Simulation summary

Hf4Mo (C2/m) by HSEsol -> calculated band gap 0.0 eV
Na2Ge(OH)6 (P-3) by r2SCAN+rVV10 -> calculated band gap 4.8 eV